Simulation summary

Q: What does DFT (r2SCAN) give for intermetallic Ag3AuZn3 in Cmmm, No. 65?
A: The states at Fermi level with spin-orbit coupling is 0.26 per eV per atom.

Q: What does HSE06+D3 give for the vanadium molybdenum fluoride VMoF8 in P2_1, No. 4?
A: The formation energy is -2.81 eV per atom.

Q: What does r²SCAN with HSE06 band edges give for Al vacancy in Al2O3 in Pbcn?
A: The zero phonon line (electron capture at charge -2) is 4.20 eV, the relaxation energy (electron capture at charge -2) is 1.38 eV, the mean phonon energy (electron capture at charge -2) is 81 meV, the lower bound on the Huang Rhys factor (electron capture at charge -2) is 17.1, the classical barrier to nonradiative capture (electron capture at charge -2) is 1.43 eV and the emission peak if radiative (electron capture at charge -2) is 2.81 eV.

Task: estimate the hybrid DFT (HSE06) result for the barium aluminum phosphide Ba4AlP4 in P4_2/nmc, No. 137.
Answer: computed gap of one spin 1.45 eV

Task: estimate the DFT (r2SCAN) result for the silver cobalt sulfide AgCoS2 in R3m, No. 160.
Answer: energy above hull 45 meV/atom, cohesive energy 3.74 eV/atom and density 5.85 g/cm³

Task: estimate the DFT (r2SCAN) result for Ba2Lu2O5 in P4/mmm (at 4 GPa).
Answer: volume 16.6 Å³ per atom

Task: estimate the DFT (r2SCAN) result for Sc4MgAg3 in Pmmm.
Answer: mean Bader basin volume (Sc) 13.3 Å³, mean Bader basin volume (Mg) 12.1 Å³ and mean Bader basin volume (Ag) 31.6 Å³

Q: What does DFT-PBEsol give for Be4Se3O in P-43m (+2% uniaxial strain along [110], other dimensions held)?
A: The static dielectric constant is 10.2.

Q: What does DFT (r2SCAN) give for intermetallic SrLa3Ni in Pm-3m, No. 221?
A: The reflectance (450 nm) is 56 %, the reflectance (550 nm) is 52 %, the reflectance (633 nm) is 57 % and the reflectance (650 nm) is 57 %.

Q: What does MACE-MPA-0 (machine-learned potential) give for intermetallic ZrTaNb2 in Fm-3m, No. 225 (remark: without LO-TO splitting)?
A: The highest zone-center phonon is 151 cm⁻¹.

Task: estimate the r²SCAN+rVV10 result for the strontium lanthanum indium selenide Sr2LaInSe5 in Cmc2_1, No. 36.
Answer: non-polar reference's energy above the crystal 77.5 meV/atom

Q: What does DFT (r2SCAN) give for the Ca3Ta–a-Al2O3 interface (remark: a learned potential made the glass)?
A: The work function of the parted electrode is 2.796 eV.